Computed values

[DFT (r2SCAN)] MnFeAl2 (space group Pmmm): states at the Fermi level per eV per atom of its element (Mn 3d) = 0.67, states at the Fermi level per eV per atom of its element (Fe 3d) = 0.53, states at the Fermi level per eV per atom of its element (Al 3p) = 0.13
[DFT (LDA)] BiInSb2Te6 (space group Cm, monoclinic): density of states within about 0.2 eV of the Fermi level = 0.076 states/eV per atom
[DFT (r2SCAN)] Sr2GeN2 (space group P42/mbc): density = 4.91 g/cm³, energy above competing phases = -12 meV/atom, cohesive energy = 4.23 eV/atom, states at Fermi level = 0.03 per eV per atom
[DFT (r2SCAN)] MgO (space group Fm-3m), vacancy of Mg next to a vacancy of Mg: metastable transition level above valence band (-1/-2) = 0.56 eV